First-principles data

tetragonal NbF₄ (niobium(IV) fluoride) (I4/mmm, #139); DFT-LDA; cell volume V (10 atoms) 119.5 Å³
tetragonal UMn₂Si₂ (I4/mmm, #139); DFT (r2SCAN); cell volume V (10 atoms) 166.2 Å³
tetragonal Ta₂CoB₂ (P4/mbm, #127); DFT (r2SCAN); cell volume V 111.7 Å³; number of atoms in the cell 10
monoclinic CoFe₈Pt₃ (P2/m, #10); EAM (force field); cell volume V 142.9 Å³; number of atoms in the cell 12; volume per atom 11.91 Å³
orthorhombic CsPtS₂ (Cmcm, #63); r²SCAN+rVV10; cell volume V (Z = 4) 569.4 Å³
PdPt2NiSi4 (Pm); DFT (PBEsol); cell volume V (8 atoms) 112.6 Å³
orthorhombic RbNaO (Pnma, #62); r²SCAN+rVV10; cell volume V (12 atoms) 206.0 Å³
TiNb3Co4Ni2Al2 (Cm); SG4; cell volume V (24 atoms) 309.5 Å³
trigonal LiInTe₂ (lithium indium ditelluride) (P3m1, #156); DFT (PBE); cell volume V 135.2 Å³; number of atoms in the cell 4
InAl3N3Sb (P3m1); DFT-LDA; cell volume V 122.4 Å³; number of atoms in the cell 8
tetragonal CuAuSn (I4mm, #107); DFT (PBEsol); cell volume V (6 atoms) 104.4 Å³; volume per atom 17.41 Å³
L12 Pd₃Au (Pm3̄m, #221); DFT (PBEsol); cell volume V (Z = 1) 60.49 Å³
PtIn2Te5 (P-3); r²SCAN+rVV10; cell volume V 2142 Å³; number of formula units Z 8
hexagonal SrPdTl (P6̄2m, #189); MS0; cell volume V (Z = 3) 227.7 Å³
monoclinic PbHgF₆ (P2₁/m, #11); DFT (PBEsol); cell volume V 210.7 Å³; number of atoms in the cell 16
monoclinic Rh₃Sb₂Te₂ (P2₁/c, #14); DFT (r2SCAN); cell volume V (14 atoms) 303.7 Å³
epsilon-cobalt metal (P4₁32, #213); DFT (r2SCAN); cell volume V 218.2 Å³; number of atoms in the cell 20
monoclinic K₃TlSc₂O₆ (C2/m, #12); DFT (r2SCAN); cell volume V (24 atoms) 343.9 Å³
hexagonal Ba₃B₂Sn₃O₁₂ (P6̄2m, #189); DFT (PBEsol); cell volume V 276.2 Å³; number of atoms in the cell 20; volume per atom 13.81 Å³
orthorhombic CsK₂Li₃Se₃O₁₂ (Imm2, #44); DFT (PBEsol) (remark: doubtful: the cell's symmetry or starting geometry may have kept it from a lower structure); cell volume V 793.1 Å³; number of formula units Z 2
monoclinic CdZn₃W₄Se₁₆ (P2, #3); PET-OMAD-S (machine-learned potential); cell volume V (24 atoms) 537.9 Å³; volume per atom 22.41 Å³
Sr2LaSnO (P4/mmm); SevenNet-0 (machine-learned potential); cell volume V (Z = 1) 135.6 Å³
orthorhombic Ba₅(BO₃)₃F (Pnma, #62); AM05; cell volume V (72 atoms) 1164 Å³
D022 titanium trialuminide; DFT (PBE); cell volume V (Z = 2) 127.4 Å³